{"compound": "SnRuLa", "space_group": "P4/nmm", "method": "r2SCAN", "ρ [g/cm³]": 7.84, "ΔE vs. competing phases [meV per atom]": 31, "E_coh [eV/atom]": 5.09, "electronic DOS g(E_F) [per eV per atom]": 1.11}